Simulation summary

| Formula | Symmetry | Method | Result |
|---|---|---|---|
| potassium perrhenate | No. 88 | DFT (r2SCAN) | EFG Vzz (K) -0.81 ×10²¹ V/m²; K-site field-gradient asymmetry parameter 0.00; magnitude of the K quadrupole coupling constant 1.19 MHz; position of the highest-frequency peak in the potassium NQR spectrum 0.593 MHz; EFG Vzz (Re) 3.77 ×10²¹ V/m²; Re-site field-gradient asymmetry parameter 0.00 |
| Ag2CdSiTeS3 | No. 8 | DFT (r2SCAN) | EFG Vzz (Ag) 4.91 ×10²¹ V/m²; Ag-site field-gradient asymmetry parameter 0.89; EFG Vzz (Cd) 8.27 ×10²¹ V/m²; Cd-site field-gradient asymmetry parameter 0.37; EFG Vzz (Si) 0.66 ×10²¹ V/m²; Si-site field-gradient asymmetry parameter 0.14 |
| Pd3Ag2Au4 | No. 12 | DFT (r2SCAN) | EFG Vzz (Ag) 0.74 ×10²¹ V/m² |
| RbLi4Cu3F12 | No. 204 | DFT (r2SCAN) | EFG Vzz (Rb) 0.00 ×10²¹ V/m²; EFG Vzz (Li) 0.08 ×10²¹ V/m²; Li-site field-gradient asymmetry parameter 0.00; magnitude of the Li quadrupole coupling constant 0.073 MHz; position of the highest-frequency peak in the lithium NQR spectrum 0.036 MHz; EFG Vzz (Cu) -17.4 ×10²¹ V/m² |